DFT results

| crystal | space group | case | method | remark | result |
|---|---|---|---|---|---|
| AgTiF6 | P-1 | - | r²SCAN | - | S$_{vib}$(50 K) 24.0 J/(mol K); S$_{vib}$(100 K) 69.6 J/(mol K); S$_{vib}$(200 K) 150.4 J/(mol K); S$_{vib}$(298 K) 212.8 J/(mol K); S$_{vib}$(600 K) 338.4 J/(mol K); S$_{vib}$(1000 K) 437.6 J/(mol K) |
| MoN$_2$ | #187 | - | harmonic phonons in HSE06 (as a correction to r²SCAN's) | - | phonon entropy at 298 K calculated with the HSE06 hybrid functional 29.1 J/(mol K); harmonic vibrational specific heat C$_v$ at T = 298 K calculated with HSE06 42.6 J/(mol K); upper edge divided by lower edge of the lowest-frequency gap in the HSE06 phonon spectrum (set to 1 without a gap) 1.29; ω$_{max}$(Γ) (HSE06, no LO-TO splitting) 1161 cm⁻¹; wavenumber of the largest imaginary mode at the HSE06 level (written as negative, 0 if absent) 0 cm⁻¹; lowest ω$_{opt}$(Γ) from HSE06 (< 0 if imaginary) 598 cm⁻¹ |
| Ni$_2$TaGa | #225 | - | r²SCAN | - | S$_{vib}$(50 K) 16.0 J/(mol K); S$_{vib}$(100 K) 51.6 J/(mol K); S$_{vib}$(200 K) 108.0 J/(mol K); S$_{vib}$(298 K) 144.8 J/(mol K); S$_{vib}$(600 K) 213.2 J/(mol K); S$_{vib}$(1000 K) 263.6 J/(mol K) |
| swedenborgite (NaBe$_4$SbO$_7$) | - | - | r²SCAN | - | heat capacity at 50 K and constant volume 17 J/(mol K); heat capacity at 100 K and constant volume 57 J/(mol K); heat capacity at 200 K and constant volume 135 J/(mol K); heat capacity at 298 K and constant volume 196 J/(mol K); heat capacity at 600 K and constant volume 280 J/(mol K); heat capacity at 1000 K and constant volume 307 J/(mol K) |
| Co$_4$Al$_3$Si | #123 | - | PBEsol+DMFT | - | electronic specific heat coefficient 23.440 mJ/(mol K²) |
| Ba$_2$RhPdSn$_4$ | #38 | - | r²SCAN | - | E above hull 0.0 meV per atom; cohesive energy 4.06 eV per atom; electronic DOS g(E$_F$) 0.42 per eV per atom; Sommerfeld parameter γ from the bare DOS at E$_F$ 7.92 mJ/(mol K²); ρ 7.29 g/cm3; heat of formation with spin-orbit effects included -0.721 eV per atom |
| Ag5Au5Al2 | C2/m | - | r²SCAN | - | E above hull 36 meV per atom; cohesive energy 3.37 eV per atom; electronic DOS g(E$_F$) 0.27 per eV per atom; Sommerfeld parameter γ from the bare DOS at E$_F$ 7.6 mJ/(mol K²); ρ 12.77 g/cm3; heat of formation with spin-orbit effects included -0.161 eV per atom |
| HfNiAl$_2$ | #63 | - | r²SCAN | - | E above hull 19 meV per atom; cohesive energy 5.18 eV per atom; electronic DOS g(E$_F$) 0.34 per eV per atom; Sommerfeld parameter γ from the bare DOS at E$_F$ 3.16 mJ/(mol K²); ρ 7.89 g/cm3; heat of formation with spin-orbit effects included -0.629 eV per atom |
| YSc$_2$Ni | #62 | - | r²SCAN | - | E above hull 23 meV per atom; cohesive energy 4.44 eV per atom; electronic DOS g(E$_F$) 0.67 per eV per atom; Sommerfeld parameter γ from the bare DOS at E$_F$ 6.36 mJ/(mol K²); ρ 4.37 g/cm3 |
| Ni$_2$AuPb | #225 | - | r²SCAN | - | lowest Γ-point phonon frequency excluding acoustic modes (imaginary reported as negative) 113.2 cm⁻¹; directionally averaged linear coefficient of thermal expansion (CTE) at 300 K 20.89 ×10⁻⁶ K⁻¹; average Grüneisen parameter at 300 K 3.340; C$_p$ at 300 K 105.12 J/(mol K); S(298.15 K) 181.28 J/(mol K) |
| Mg2Ni5GaB2 | P4/mbm | - | r²SCAN | - | E above hull 7 meV per atom; cohesive energy 4.56 eV per atom; electronic DOS g(E$_F$) 0.62 per eV per atom; Sommerfeld parameter γ from the bare DOS at E$_F$ 14.5 mJ/(mol K²); ρ 6.60 g/cm3 |
| Ti$_4$GeSiC$_2$ | #187 | - | r²SCAN | - | E above hull 38 meV per atom; cohesive energy 6.19 eV per atom; electronic DOS g(E$_F$) 0.37 per eV per atom; Sommerfeld parameter γ from the bare DOS at E$_F$ 7.04 mJ/(mol K²); ρ 5.02 g/cm3 |
| Ti2CoAl | F-43m | - | PBEsol+DMFT | - | electronic specific heat coefficient 47.92 mJ/(mol K²) |
| Ca$_3$Pt$_8$In | #160 | - | r²SCAN | - | E above hull 12 meV per atom; cohesive energy 5.40 eV per atom; electronic DOS g(E$_F$) 0.45 per eV per atom; Sommerfeld parameter γ from the bare DOS at E$_F$ 12.6 mJ/(mol K²); ρ 13.47 g/cm3; heat of formation with spin-orbit effects included -0.859 eV per atom |
| Cu$_3$MnSe$_4$ | #215 | - | r²SCAN | - | heat capacity at 50 K and constant volume 69.6 J/(mol K); heat capacity at 100 K and constant volume 134.4 J/(mol K); heat capacity at 200 K and constant volume 177.6 J/(mol K); heat capacity at 298 K and constant volume 189.6 J/(mol K); heat capacity at 600 K and constant volume 196.8 J/(mol K); heat capacity at 1000 K and constant volume 198.4 J/(mol K) |
| amorphous W60Zr24B16 | - | - | r²SCAN | a learned potential made the glass | electronic DOS g(E$_F$) 0.64 per eV per atom; bare linear-in-T coefficient of the electronic specific heat 1.8 ×10⁻⁴ k_B/K per atom |
| sulvanite-type Cu3VTe4 | P-43m | - | r²SCAN, harmonic, at constant volume | - | harmonic vibrational heat capacity at 298 K calculated with r2SCAN 189.6 J/(mol K) |
| HfNiSi$_3$ | #65 | - | r²SCAN | - | E above hull 31 meV per atom; cohesive energy 5.54 eV per atom; electronic DOS g(E$_F$) 0.18 per eV per atom; Sommerfeld parameter γ from the bare DOS at E$_F$ 2.10 mJ/(mol K²); ρ 7.27 g/cm3; heat of formation with spin-orbit effects included -0.534 eV per atom |
| NiTi4(PO4)6 | R-3 | - | r²SCAN+U | - | heat capacity at 50 K and constant volume 70 J/(mol K); heat capacity at 100 K and constant volume 206 J/(mol K); heat capacity at 200 K and constant volume 424 J/(mol K); heat capacity at 298 K and constant volume 560 J/(mol K); heat capacity at 600 K and constant volume 749 J/(mol K); heat capacity at 1000 K and constant volume 822 J/(mol K) |
| La$_4$Pd$_7$Au | #2 | - | r²SCAN | - | E above hull 83 meV per atom; cohesive energy 4.77 eV per atom; electronic DOS g(E$_F$) 0.44 per eV per atom; Sommerfeld parameter γ from the bare DOS at E$_F$ 12.6 mJ/(mol K²); ρ 9.55 g/cm3; heat of formation with spin-orbit effects included -0.786 eV per atom |
| Rh$_2$Co$_4$AlGa$_5$ | #139 | - | PBEsol+DMFT | - | electronic specific heat coefficient 24.22 mJ/(mol K²) |
| Pd$_5$Zn$_4$In | #123 | - | r²SCAN | - | E above hull 15 meV per atom; cohesive energy 3.46 eV per atom; electronic DOS g(E$_F$) 0.34 per eV per atom; Sommerfeld parameter γ from the bare DOS at E$_F$ 8.0 mJ/(mol K²); ρ 10.32 g/cm3 |
| amorphous As16Ge15Te69 | - | - | r²SCAN+rVV10 | a learned potential made the glass | vibrational entropy (300 K) 5.75 k_B per atom; ZPE 20.0 meV per atom |
| NaHgPO$_4$ | #63 | - | r²SCAN | - | heat capacity at 50 K and constant volume 32.9 J/(mol K); heat capacity at 100 K and constant volume 67.2 J/(mol K); heat capacity at 200 K and constant volume 104.3 J/(mol K); heat capacity at 298 K and constant volume 126.0 J/(mol K); heat capacity at 600 K and constant volume 156.1 J/(mol K); heat capacity at 1000 K and constant volume 167.3 J/(mol K) |
| Ti$_4$TaN$_5$ | #87 | temperature: 300 | self-consistent phonons (a learned potential corrected by r²SCAN, on DFT's structure as the potential relaxed it when warm) | - | SCPH phonon entropy S$_{ph}$(300 K) from an ML potential with an r²SCAN correction 172 J/(mol K); dynamical stabilization temperature (SCPH, r2SCAN-corrected potential) 0.0 K; anharmonicity score at 300 K for classical nuclei from SCPH with an r²SCAN-corrected ML potential 0.20 |
| Sr$_3$Cu$_2$In$_7$ | #166 | - | r²SCAN | - | E above hull 95 meV per atom; cohesive energy 2.88 eV per atom; electronic DOS g(E$_F$) 0.41 per eV per atom; Sommerfeld parameter γ from the bare DOS at E$_F$ 11.5 mJ/(mol K²); ρ 6.48 g/cm3 |
| NbV$_2$In | #225 | double counting: fixed, bands: r2scan, kelvin: 600 | r²SCAN+DMFT at 600 K with a fixed double counting | - | relative DMFT spectral weight of the magnetic ions at the poorer gap edge (taken as 0 for no gap or a gap set by a wide band) 0.00 %; electronic heat capacity coefficient by DMFT 7.6 mJ/(mol K²) |
| Mg3Ga4Al | Pmma | - | r²SCAN | - | E above hull 86 meV per atom; cohesive energy 2.57 eV per atom; electronic DOS g(E$_F$) 0.37 per eV per atom; Sommerfeld parameter γ from the bare DOS at E$_F$ 6.96 mJ/(mol K²); ρ 4.35 g/cm3 |
| Zr3VN2 | Amm2 | - | PBEsol+DMFT | - | electronic specific heat coefficient 9.204 mJ/(mol K²) |
| Sr$_2$OI$_2$ | #72 | - | r²SCAN+rVV10 | - | heat capacity at 50 K and constant volume 61.0 J/(mol K); heat capacity at 100 K and constant volume 89.5 J/(mol K); heat capacity at 200 K and constant volume 110.0 J/(mol K); heat capacity at 298 K and constant volume 117.0 J/(mol K); heat capacity at 600 K and constant volume 122.5 J/(mol K); heat capacity at 1000 K and constant volume 124.0 J/(mol K) |
| Sc$_4$CSe$_2$ | #65 | - | r²SCAN | - | E above hull 87 meV per atom; cohesive energy 5.35 eV per atom; electronic DOS g(E$_F$) 0.67 per eV per atom; Sommerfeld parameter γ from the bare DOS at E$_F$ 11.06 mJ/(mol K²); ρ 4.01 g/cm3 |
| Ti$_5$Nb$_5$As$_6$ | #38 | - | r²SCAN | - | E above hull 58 meV per atom; cohesive energy 5.34 eV per atom; electronic DOS g(E$_F$) 0.57 per eV per atom; Sommerfeld parameter γ from the bare DOS at E$_F$ 21.4 mJ/(mol K²); ρ 7.43 g/cm3 |